DFT results

Within GFN1-xTB (tight binding), GaB3N3P [R3m] is found to have a unit cell volume (hexagonal axes, 24 atoms) of 214.4 Å³.
AlInO3 [R32] was studied in DFT (PBEsol), where its unit cell volume (hexagonal axes) equals 317.7 Å³ and its number of formula units Z equals 6.
CSi5 [I-4m2] was studied in DFT (PBE), where its unit cell volume (12 atoms) equals 201.1 Å³.
Ta7S2 [No. 139] was studied in r2SCAN+rVV10, where its unit cell volume (18 atoms) equals 311.2 Å³.
Sr2SnBi2 [Immm] was studied in r2SCAN+rVV10, where its unit cell volume equals 341.7 Å³ and its number of formula units Z equals 2.
Within PET-MAD-S 1.6 (machine-learned potential), MgZn3S4 [No. 160] is found to have a unit cell volume (hexagonal axes) of 487.7 Å³ and a number of formula units Z of 3.
Within DFT (PBEsol), hafnium germanate [No. 113] is found to have a unit cell volume (Z = 2) of 130.5 Å³.
perovskite barium stannate was studied in MACE-MPA-0 (machine-learned potential), where its unit cell volume (5 atoms) equals 73.25 Å³.
Within DFT (r2SCAN), yttrium oxyorthogermanate [No. 15] is found to have a unit cell volume (Z = 8) of 904.8 Å³ and a volume per atom of 14.14 Å³.
Within DFT (r2SCAN), Sm2HfN3 [No. 70] is found to have a unit cell volume (Z = 16) of 1371 Å³.
Within DFT (PBEsol), Ge2SiN4 [No. 160] is found to have a unit cell volume (hexagonal axes) of 397.1 Å³ and a number of atoms in the cell of 42.
VPt2 [Cmcm] was studied in DFT (PBEsol), where its unit cell volume (12 atoms) equals 169.8 Å³.
CsCl-type AgLa was studied in DFT (r2SCAN), where its unit cell volume (2 atoms) equals 55.51 Å³.
Within DFT (PBEsol), CdHg2ZnTe4 [I-4] is found to have a unit cell volume of 521.6 Å³, a number of formula units Z of 2 and a volume per atom of 32.60 Å³.
Within DFT (r2SCAN), titanium nitride [No. 194] is found to have a unit cell volume (4 atoms) of 38.10 Å³.
LiCdInSe3 [No. 8] was studied in MACE-MPA-0 (machine-learned potential), where its unit cell volume equals 335.4 Å³ and its number of formula units Z equals 2.
RbLi2BN2 [No. 139] was studied in PET-OMAD-S+D3(BJ) (machine-learned potential), where its unit cell volume equals 140.0 Å³ and its number of formula units Z equals 2.
Within hybrid DFT (HSE06), TlCuAu2S2 [No. 12] is found to have a unit cell volume (Z = 2) of 340.2 Å³.
Within PET-OMat-S (machine-learned potential), Lu2Co3NiSi4 [C222] is found to have a unit cell volume of 285.7 Å³ and a number of formula units Z of 2.
Within r2SCAN+SOC, V4TaC5 [No. 87] is found to have a unit cell volume (Z = 2) of 188.6 Å³.
Within PW91, B2 MgAu is found to have a unit cell volume of 36.14 Å³ and a number of formula units Z of 1.
Within DFT (r2SCAN), LaZn4 [No. 63] is found to have a unit cell volume of 386.7 Å³, a number of formula units Z of 4 and a volume per atom of 19.34 Å³.
Within r2SCAN+D4, Te2BrCl [C2/m] is found to have a unit cell volume of 517.0 Å³ and a number of formula units Z of 4.
Within MACE-MPA-0 (machine-learned potential), Sc2GeO5 [No. 141] is found to have a unit cell volume (Z = 4) of 432.7 Å³.